Na2LaBiTe2S2 (P2/m, no. 10) by HSE06 (remark: doubtful: it includes the strain energy of another functional's geometry) => mixing enthalpy with respect to P2/m Na2LaBiTe4 and P2/m Na2LaBiS4 27.66 meV atom⁻¹